First-principles data

formula & symmetry & system & method & remark & result \\
\hline
TiTaO4 & Pmn21 & +2% biaxial strain in the (100) plane & DFT (PBE) & - & electronic DOS in a window of about ±0.4 eV centered on the Fermi energy 0.454 states/eV per atom; DOS spin polarization near E$_F$ 38.18 %; maximum site-projected spin moment 0.426 Bohr magnetons; strain energy 8.749 meV/atom; average in-plane stress (tensile positive) 6.252 GPa \\
TiSi$_2$ (titanium disilicide) & I4/mcm & - & DFT (PBE) & - & electronic DOS in a window of about ±0.4 eV centered on the Fermi energy 0.892 states/eV per atom \\
Ti$_3$HfCN$_3$ & P4/mmm & neutral titanium vacancy defect (next to 6 N), 32-atom host supercell & DFT (PBE) & - & electronic DOS in a window of about ±0.4 eV centered on the Fermi energy 0.339 states/eV per atom \\
YNiC$_2$ & Amm2 & substitutional platinum impurity at the nickel site, on 1 of 8 sublattice sites & DFT (PBEsol) & - & electronic DOS in a window of about ±0.4 eV centered on the Fermi energy 0.309 states/eV per atom \\
RbFe$_2$Bi$_2$ & I4/mmm & moments aligned ferromagnetically & DFT (r2SCAN) & - & electronic DOS in a window of about ±0.4 eV centered on the Fermi energy 0.450 states/eV per atom; DOS spin polarization near E$_F$ -22.88 %; maximum site-projected spin moment 2.716 Bohr magnetons \\
NbW & Pm$\bar{3}$m & - & DFT (PBEsol) & - & electronic DOS in a window of about ±0.4 eV centered on the Fermi energy 0.640 states/eV per atom; Voigt–Reuss–Hill shear modulus 85.52 GPa; VRH Young's modulus 230.4 GPa; highest Γ-point phonon frequency of the simulation cell 241.2 1/cm; mixing energy relative to Nb and W in the Im$\bar{3}$m structure -48.02 meV/atom; polycrystalline Poisson's ratio ν (Hill average) 0.347 \\
Nb (niobium) & - & - & DFT (PBE) & - & electronic DOS in a window of about ±0.4 eV centered on the Fermi energy 1.393 states/eV per atom \\
double perovskite La$_2$CoRuO$_6$ & - & - & PW91 & - & electronic DOS in a window of about ±0.4 eV centered on the Fermi energy 0.558 states/eV per atom; DOS spin polarization near E$_F$ -84.54 %; maximum site-projected spin moment 2.526 Bohr magnetons \\
Pt$_3$Ni$_5$Si$_4$ & P3m1 & - & DFT (PBEsol) & - & electronic DOS in a window of about ±0.4 eV centered on the Fermi energy 0.420 states/eV per atom \\
AlIn3 & I4/mmm & - & DFT (PBE) & - & electronic DOS in a window of about ±0.4 eV centered on the Fermi energy 0.430 states/eV per atom \\
In$_4$As$_3$N & P$\bar{4}$3m & - & DFT (PBEsol) & doubtful & electronic DOS in a window of about ±0.4 eV centered on the Fermi energy 0.132 states/eV per atom \\
WN (tungsten mononitride) & P6$_3$/mmc & substitutional antimony impurity at the tungsten site (site 2 of 2), on 1 of 16 sublattice sites & DFT (PBE) & - & electronic DOS in a window of about ±0.4 eV centered on the Fermi energy 0.353 states/eV per atom \\
L12 AgPt$_3$ & - & - & DFT (PBEsol) & - & electronic DOS in a window of about ±0.4 eV centered on the Fermi energy 0.870 states/eV per atom; VRH Young's modulus 203.5 GPa; highest Γ-point phonon frequency of the simulation cell 205.3 1/cm; mixing energy relative to Pt and Ag in the Fm$\bar{3}$m structure 27.64 meV/atom \\
Nb2VB6 & R-3m & - & RPBE & - & electronic DOS in a window of about ±0.4 eV centered on the Fermi energy 0.394 states/eV per atom \\
rock-salt NbC & Fm-3m & - & PBE+SOC & - & electronic DOS in a window of about ±0.4 eV centered on the Fermi energy 0.361 states/eV per atom \\
Lu$_2$Au$_2$SnGe & P3m1 & SL with (m, n) = (1, 1) & DFT (PBEsol) & - & electronic DOS in a window of about ±0.4 eV centered on the Fermi energy 0.172 states/eV per atom \\
TaNBr & P3m1 & - & DFT (LDA) & - & electronic DOS in a window of about ±0.4 eV centered on the Fermi energy 0.425 states/eV per atom \\
pyrite palladium diselenide & - & - & SCAN & - & electronic DOS in a window of about ±0.4 eV centered on the Fermi energy 0.561 states/eV per atom \\
RbC8 & Fddd & +2.4% uniaxial strain along [010], other dimensions held & revPBE & doubtful & electronic DOS in a window of about ±0.4 eV centered on the Fermi energy 0.184 states/eV per atom \\